| compound | symmetry | theory | remark | result |
|---|---|---|---|---|
| A-site-ordered perovskite NdCu₃Fe₄O₁₂ | - | r2SCAN+U | 4f levels left out | calculated least direct gap 1.00 eV; calculated band gap with spin-orbit coupling 0.99 eV |
| Fr₂SeBr₄Cl₂ | I4/mmm | HSE06 hybrid DFT | - | calculated least direct gap 2.96 eV; calculated band gap with spin-orbit coupling 2.56 eV; calculated least direct gap with spin-orbit coupling 2.84 eV |
| Na₃PdH₅ | P4/mbm | HSE06 hybrid DFT | - | calculated least direct gap 3.42 eV; calculated band gap with spin-orbit coupling 3.40 eV |
| AgSn₁₂Si₁₆P₃ | P1 | HSE06 hybrid DFT | - | calculated least direct gap 0.25 eV; calculated band gap with spin-orbit coupling 0.15 eV |
| MnAl₂O₅ | C2/c | HSE06 hybrid DFT | - | calculated least direct gap 3.17 eV |
| (CH₄)₂(S₆) | P3̄ | HSE06 hybrid DFT | - | calculated least direct gap 3.54 eV |
| Ca₂CoTaO₆ | P2₁/m | HSE06 hybrid DFT | - | calculated least direct gap 3.12 eV; calculated band gap with spin-orbit coupling 3.09 eV |
| K₂S₂O₆ | P321 | HSE06 hybrid DFT | - | calculated least direct gap 7.09 eV |
| LuZn3As3 | P63/mmc | HSE06 hybrid DFT | - | calculated least direct gap 1.41 eV; calculated band gap with spin-orbit coupling 0.68 eV |